Calculated properties

* fluoborite (Mg3(BO3)F3): r²SCAN Froehlich coupling parameter of the electron polaron 2.48, electron-polaron binding energy Eb 207 meV, effective mass of the electron polaron 0.84 mₑ, Fröhlich polaron coupling constant for holes 18.1, mean LO phonon frequency ωLO 80 meV
* MgCdTeSe (Cc): r2SCAN+rVV10 and r2SCAN Froehlich coupling parameter of the electron polaron 0.542, electron-polaron binding energy Eb 15 meV, effective mass of the electron polaron 0.18 mₑ, Fröhlich polaron coupling constant for holes 1.07, hole polaron binding energy 30 meV, mean LO phonon frequency ωLO 27 meV
* ordered PbZr0.2Ti0.8O3 (Cmm2): r²SCAN Froehlich coupling parameter of the electron polaron 2.80, electron-polaron binding energy Eb 173 meV, effective mass of the electron polaron 2.5 mₑ, Fröhlich polaron coupling constant for holes 1.79, hole polaron binding energy 110 meV, m* (hole polaron) 0.80 mₑ
* fergusonite LuNbO4 (C2/c): r²SCAN Froehlich coupling parameter of the electron polaron 3.93, electron-polaron binding energy Eb 279 meV, Fröhlich polaron coupling constant for holes 3.96, hole polaron binding energy 281 meV, mean LO phonon frequency ωLO 67 meV
* ordered GaAs0.875P0.125 (F-43m): r²SCAN Froehlich coupling parameter of the electron polaron 0.064, electron-polaron binding energy Eb 2.4 meV, effective mass of the electron polaron 0.065 mₑ, Fröhlich polaron coupling constant for holes 0.155, hole polaron binding energy 5.8 meV, m* (hole polaron) 0.40 mₑ
* PtGaTaO6 (P42nm): r²SCAN Froehlich coupling parameter of the electron polaron 1.23, electron-polaron binding energy Eb 87 meV, effective mass of the electron polaron 0.76 mₑ, Fröhlich polaron coupling constant for holes 3.38, hole polaron binding energy 248 meV
* ordered Ge0.75Si0.25O2 (P3221): r²SCAN Froehlich coupling parameter of the electron polaron 1.71, electron-polaron binding energy Eb 132 meV, effective mass of the electron polaron 0.64 mₑ, mean LO phonon frequency ωLO 76 meV
* ZnBeS2 (Cm): r²SCAN Froehlich coupling parameter of the electron polaron 0.715, electron-polaron binding energy Eb 39 meV, effective mass of the electron polaron 0.47 mₑ, Fröhlich polaron coupling constant for holes 0.919, hole polaron binding energy 50 meV, m* (hole polaron) 0.69 mₑ
* LaMgAuP2 (P3m1): r²SCAN Froehlich coupling parameter of the electron polaron 0.456, electron-polaron binding energy Eb 15 meV, effective mass of the electron polaron 0.52 mₑ, Fröhlich polaron coupling constant for holes 0.373, hole polaron binding energy 12 meV, m* (hole polaron) 0.41 mₑ
* DySCl (P21/c): r²SCAN Froehlich coupling parameter of the electron polaron 2.78, electron-polaron binding energy Eb 99 meV, effective mass of the electron polaron 2.3 mₑ, Fröhlich polaron coupling constant for holes 3.13, hole polaron binding energy 111 meV, m* (hole polaron) 3.7 mₑ
* PtCr2O8 (C2/m): r2SCAN+rVV10 and r2SCAN Froehlich coupling parameter of the electron polaron 0.547, electron-polaron binding energy Eb 55 meV, effective mass of the electron polaron 1.3 mₑ, Fröhlich polaron coupling constant for holes 0.855, hole polaron binding energy 86 meV, m* (hole polaron) 2.7 mₑ
* Y2ScAlO6 (P21/c): r²SCAN Froehlich coupling parameter of the electron polaron 3.11, electron-polaron binding energy Eb 250 meV, effective mass of the electron polaron 2.8 mₑ, Fröhlich polaron coupling constant for holes 3.49, hole polaron binding energy 285 meV, mean LO phonon frequency ωLO 77 meV
* AgMgInF6 (P42nm): r²SCAN Froehlich coupling parameter of the electron polaron 3.41, electron-polaron binding energy Eb 162 meV, effective mass of the electron polaron 1.1 mₑ, Fröhlich polaron coupling constant for holes 13.3, mean LO phonon frequency ωLO 45 meV
* CaTi2O2(PO4)2 (Fdd2): r²SCAN Froehlich coupling parameter of the electron polaron 5.56, Fröhlich polaron coupling constant for holes 4.18, hole polaron binding energy 304 meV, m* (hole polaron) 5.4 mₑ, mean LO phonon frequency ωLO 68 meV
* ordered Ba0.5Sr0.5ZnOSe (P3m1): r²SCAN Froehlich coupling parameter of the electron polaron 1.10, electron-polaron binding energy Eb 40 meV, effective mass of the electron polaron 0.27 mₑ, Fröhlich polaron coupling constant for holes 2.11, hole polaron binding energy 78 meV, m* (hole polaron) 1.6 mₑ
* ordered Mg0.5Zn0.5S (Pmc21): r²SCAN Froehlich coupling parameter of the electron polaron 0.739, electron-polaron binding energy Eb 35 meV, effective mass of the electron polaron 0.28 mₑ, Fröhlich polaron coupling constant for holes 1.70, hole polaron binding energy 81 meV, m* (hole polaron) 2.3 mₑ
* Ag2CdSnSe2S2 (Fmm2): r2SCAN+rVV10 and r2SCAN Froehlich coupling parameter of the electron polaron 0.230, electron-polaron binding energy Eb 5.7 meV, effective mass of the electron polaron 0.080 mₑ, Fröhlich polaron coupling constant for holes 0.565, hole polaron binding energy 14 meV, mean LO phonon frequency ωLO 25 meV
* KAs (P212121): r2SCAN+rVV10 and r2SCAN Froehlich coupling parameter of the electron polaron 1.35, electron-polaron binding energy Eb 21 meV, effective mass of the electron polaron 0.61 mₑ, Fröhlich polaron coupling constant for holes 2.19, hole polaron binding energy 34 meV, m* (hole polaron) 1.7 mₑ
* BeBr2 (Ibam): r2SCAN+rVV10 and r2SCAN Froehlich coupling parameter of the electron polaron 0.843, electron-polaron binding energy Eb 56 meV, effective mass of the electron polaron 0.63 mₑ, Fröhlich polaron coupling constant for holes 2.07, hole polaron binding energy 141 meV, mean LO phonon frequency ωLO 66 meV
* wurtzite BP (P63mc): r²SCAN Froehlich coupling parameter of the electron polaron 0.008, electron-polaron binding energy Eb 0.86 meV, effective mass of the electron polaron 0.34 mₑ, Fröhlich polaron coupling constant for holes 0.009, hole polaron binding energy 0.91 meV, m* (hole polaron) 0.42 mₑ
* Cs3In2Br9 (P63/mmc): r2SCAN+rVV10 and r2SCAN Froehlich coupling parameter of the electron polaron 4.26, electron-polaron binding energy Eb 64 meV, effective mass of the electron polaron 2.1 mₑ, Fröhlich polaron coupling constant for holes 6.56, mean LO phonon frequency ωLO 14 meV
* Ba2In5As5 (Pnma): r2SCAN+rVV10 and r2SCAN Froehlich coupling parameter of the electron polaron 0.486, electron-polaron binding energy Eb 9.4 meV, effective mass of the electron polaron 0.29 mₑ, Fröhlich polaron coupling constant for holes 0.796, hole polaron binding energy 16 meV, mean LO phonon frequency ωLO 20 meV
* irarsite (IrAsS) (P213): r²SCAN Froehlich coupling parameter of the electron polaron 0.208, electron-polaron binding energy Eb 7.0 meV, effective mass of the electron polaron 0.65 mₑ, Fröhlich polaron coupling constant for holes 0.203, hole polaron binding energy 6.9 meV, m* (hole polaron) 0.60 mₑ
* α-Sr2V2O7: r²SCAN Froehlich coupling parameter of the electron polaron 13.9, Fröhlich polaron coupling constant for holes 16.6, mean LO phonon frequency ωLO 42 meV
* La3YV4O16 (C222): r²SCAN Froehlich coupling parameter of the electron polaron 3.05, electron-polaron binding energy Eb 189 meV, effective mass of the electron polaron 2.4 mₑ, mean LO phonon frequency ωLO 59 meV
* LiScGe2O6 (P21/c): r²SCAN Froehlich coupling parameter of the electron polaron 2.06, electron-polaron binding energy Eb 154 meV, effective mass of the electron polaron 0.79 mₑ, mean LO phonon frequency ωLO 73 meV
* Mg2SnGeN4 (Pmn21): r²SCAN Froehlich coupling parameter of the electron polaron 0.493, electron-polaron binding energy Eb 43 meV, effective mass of the electron polaron 0.22 mₑ, Fröhlich polaron coupling constant for holes 1.75, hole polaron binding energy 155 meV, m* (hole polaron) 3.1 mₑ
* Al2S3 (R-3c): r²SCAN Froehlich coupling parameter of the electron polaron 0.932, electron-polaron binding energy Eb 53 meV, effective mass of the electron polaron 0.57 mₑ, Fröhlich polaron coupling constant for holes 1.25, hole polaron binding energy 71 meV, m* (hole polaron) 1.0 mₑ
* HoAl3(BO3)4 (R32): r²SCAN Froehlich coupling parameter of the electron polaron 5.74, mean LO phonon frequency ωLO 69 meV
* PrZr2F11 (Ibam): r²SCAN Froehlich coupling parameter of the electron polaron 8.88, Fröhlich polaron coupling constant for holes 13.3, mean LO phonon frequency ωLO 58 meV
* Sr2PdO4 (Pbam): r²SCAN Froehlich coupling parameter of the electron polaron 2.37, electron-polaron binding energy Eb 124 meV, effective mass of the electron polaron 2.9 mₑ, Fröhlich polaron coupling constant for holes 2.24, hole polaron binding energy 117 meV, m* (hole polaron) 2.7 mₑ
* AgMgF3 (Pnma): r²SCAN Froehlich coupling parameter of the electron polaron 3.39, electron-polaron binding energy Eb 158 meV, effective mass of the electron polaron 1.0 mₑ, mean LO phonon frequency ωLO 44 meV